Task: estimate the r2SCANh result for Ca23O32SrTi4 [Cmmm, #65].
Answer: net moment per formula unit 0.00 μB

Task: estimate the r2SCAN result for SrCa2Ag2 [Cmmm].
Answer: net moment per formula unit 0.00 μB

Q: What does r2SCAN+rVV10 give for Cl6K2Th [P-62m, #189]?
A: The net moment per formula unit is 0.00 μB.

Q: What does r2SCAN+rVV10 give for PtS4SiTl2 [I4/mcm, #140]?
A: The net moment per formula unit is 0.00 μB.

Q: What does r2SCAN give for As4Sn3 [R-3, #148]?
A: The net moment per formula unit is 0.00 μB.

Q: What does r2SCAN give for V2IrB2 [Pnnm]?
A: The net moment per formula unit is 0.00 μB.

Q: What does LDA give for MgTe4V2 [C2/m, #12] (remark: another spin order may be lower)?
A: The net moment per formula unit is 4.01 μB.

Task: estimate the r2SCAN result for ThRh [Cmcm].
Answer: net moment per formula unit 0.00 μB

Task: estimate the r2SCAN+U+rVV10 result for Cl4CuMo [Cmcm, #63].
Answer: net moment per formula unit 0.00 μB

Task: estimate the r2SCAN+U result for Co2O8Ti3 [R-3m, #166].
Answer: net moment per formula unit 0.00 μB

Q: What does PBEsol+SOC give for CeO6SbZr [P312, #149] (remark: another spin order may be lower)?
A: The net moment per formula unit is 0.83 μB.

Q: What does r2SCAN give for Co3FeSe4 [Cm, #8]?
A: The net moment per formula unit is 1.00 μB.

Task: estimate the r2SCAN0 result for Al2SnO5 [Cmcm].
Answer: net moment per formula unit 0.00 μB

Task: estimate the PBE result for Co5NiRu [Cm, #8] (remark: another spin order may be lower).
Answer: net moment per formula unit 8.65 μB

Task: estimate the r2SCAN result for HfZr3VN5 [I4mm] (remark: not the ground state).
Answer: net moment per formula unit 2.35 μB

Task: estimate the HSE06+D3 result for CO32Se15 [Cm, #8].
Answer: net moment per formula unit 0.00 μB

Task: estimate the r2SCAN result for Fe4Si7Ta4 [I4/mmm, #139].
Answer: net moment per formula unit 0.00 μB

Task: estimate the r2SCAN+U+rVV10 result for Ni3SnO5 [P-1].
Answer: net moment per formula unit 0.00 μB

Task: estimate the PBE result for gamma′-CFe4 [Pm-3m, #221].
Answer: net moment per formula unit 8.18 μB

Task: estimate the PBEsol+U result for NbNi2O7P [Cm, #8] (remark: not the ground state).
Answer: net moment per formula unit 4.00 μB

Task: estimate the r2SCAN result for FeRuSc2 [Fm-3m, #225].
Answer: net moment per formula unit 0.00 μB

Q: What does r2SCAN give for Fe3Pt5 [Ibam, #72]?
A: The net moment per formula unit is 11.80 μB.

Task: estimate the PBE+U result for Mn3NaO12Ru4 [Im-3, #204] (remark: another spin order may be lower).
Answer: net moment per formula unit 6.0 μB

Task: estimate the PBE+U result for Cs2CoP2O7 [P-421m].
Answer: net moment per formula unit 0.00 μB